{"formula": "RbLa₂Br₆", "sg": "C2/m, No. 12", "xc": "r2SCAN+rVV10", "ΔEf [eV/atom]": -2.14}
{"formula": "inverse perovskite Tb₃InN", "case": "(110)-oriented surface, outermost layer 2 Tb, subsurface TbInN", "xc": "r2SCAN", "work function Φ [eV]": 2.77}
{"formula": "Gd3ScO", "sg": "Pm-3m", "case": "(111) surface, ending in O over Gd3Sc", "xc": "r2SCAN", "work function Φ [eV]": 3.43}
{"formula": "RbPO₂F₂", "sg": "Pnma, No. 62", "case": "positive charge carriers (holes)", "xc": "HSE06 + SOC", "remark": "The holes are so heavy that they may hop rather than move in bands, which the calculation assumes", "S at carrier concentration 1e+18 cm⁻³ and T = 600 K [μV K⁻¹]": 810, "S at carrier concentration 1e+19 cm⁻³ and T = 600 K [μV K⁻¹]": 611, "S at carrier concentration 1e+20 cm⁻³ and T = 600 K [μV K⁻¹]": 413, "S at carrier concentration 1e+21 cm⁻³ and T = 600 K [μV K⁻¹]": 211}
{"formula": "TiFePtAl", "sg": "F4̄3m, No. 216", "xc": "r2SCAN", "number of 3d electrons per titanium atom in filled states": 2.9, "centroid of the occupied Ti 3d PDOS (EF = 0) [eV]": -2.51, "number of 3d electrons per iron atom in filled states": 7.0, "centroid of the occupied Fe 3d PDOS (EF = 0) [eV]": -1.65, "number of 5d electrons per platinum atom in filled states": 8.9, "centroid of the occupied Pt 5d PDOS (EF = 0) [eV]": -4.68}
{"formula": "Ba₃Sc(CO₃)F₇", "sg": "Cmcm, No. 63", "case": "paired Ba-on-Sc and Sc-on-Ba antisites, charge: 0", "xc": "r2SCAN", "swap energy ΔE_swap for two nearby atoms [eV]": 2.48}
{"formula": "EuNpO₃", "sg": "Pnma, No. 62", "xc": "HSE06", "calculated min. direct gap [eV]": 1.61}
{"formula": "Sc₃Ag₂Al₂", "sg": "Cmmm, No. 65", "xc": "r2SCAN", "bulk modulus B [GPa]": 81}
{"formula": "body-centered cubic Ba", "xc": "vdW-DF-cx", "unit-cell parameter a [Å]": 4.871, "experimental value": "a = 5.02 Å (bcc)"}
{"formula": "LaHO", "sg": "P4/nmm, No. 129", "xc": "r2SCAN+rVV10", "volume per atom [Å^3/atom]": 15.4}
{"formula": "HgSc₂Se₂Te₂", "sg": "C2, No. 5", "case": "(001) biaxial strain, ε∥ = +3%, ε⊥ = 0", "xc": "PBEsol", "lowest q = 0 optical phonon frequency ν_opt (minus sign if imaginary) [1/cm]": 22.91, "average electronic part of the relative permittivity": 8.131, "n_avg (long-wavelength limit, mean over directions)": 2.852}
{"formula": "Mn₄Co₈Ga₃Si", "sg": "R3̄m, No. 166", "xc": "r2SCAN", "worst-axis resistivity scaling figure of merit ρ0 × λ [×10⁻¹⁶ Ω m²]": 21.0, "spin polarization of the current [%]": 62}
{"formula": "ScMnPd₂", "sg": "P4/mmm, No. 123", "xc": "r2SCAN", "reflectance (λ = 450 nm) [%]": 41, "reflectance (λ = 550 nm) [%]": 45, "reflectance (λ = 633 nm) [%]": 48, "reflectance (λ = 650 nm) [%]": 49}
{"formula": "Sr₂ScNbO₆", "sg": "C2/m, No. 12", "xc": "r2SCAN", "electron effective mass m* [m_e]": 0.81}
{"formula": "Sm2Cu2In", "sg": "P4/mbm", "xc": "r2SCAN", "volume per atom [Å^3/atom]": 22.0}
{"formula": "P63/m Ti3Se4(10-10) on Fm-3m LaTe(100)", "xc": "r2SCAN+rVV10", "interface separation energy [J/m2]": 1.09, "shortest nearest-neighbour distance across the interface [Å]": 2.93, "Φ(Ti₃Se₄) − Φ(LaTe) [eV]": 1.93}
{"formula": "AgZn8Ga2", "sg": "C2/m", "xc": "r2SCAN", "bulk modulus B [GPa]": 79}
{"formula": "RbK₂GeF₈", "sg": "P2/m, No. 10", "xc": "HSE06", "magnitude of the largest F magnetic moment within atomic spheres [μB]": 0.48}
{"formula": "CaAg₂S₂", "sg": "P3̄m1, No. 164", "xc": "r2SCAN + SOC", "intrinsic a-axis thermopower at 900 K [μV K⁻¹]": -448, "Seebeck coefficient Sc of the undoped material at 900 K [μV K⁻¹]": -438}
{"formula": "BiAuS₂", "sg": "P1, No. 1", "xc": "r2SCAN+rVV10", "energy above hull (E_hull) [meV/atom]": 118, "E_coh [eV/atom]": 3.32, "mass per unit volume [g/cm³]": 7.25, "ΔEf with SOC [eV/atom]": -0.104}
{"formula": "Ir₈Ge", "sg": "I4/mmm, No. 139", "case": "using the Ni₈Ge cell parameters", "xc": "r2SCAN", "mean NN distance [Å]": 2.456, "average Ir-site bond length (12 nearest neighbors) [Å]": 2.479}
{"formula": "ordered Ba₀.₅Ca₀.₅CoF₄", "sg": "P1̄, No. 2", "xc": "r2SCAN+U", "bulk modulus B [GPa]": 60}
{"formula": "KAlO2", "sg": "Pbca", "xc": "r2SCAN+rVV10", "net magnetization [Bohr magnetons per atom]": 0.00}
{"formula": "Mo₃Mn", "sg": "P4/mmm, No. 123", "case": "(211)-oriented surface", "xc": "r2SCAN", "work function Φ [eV]": 4.04}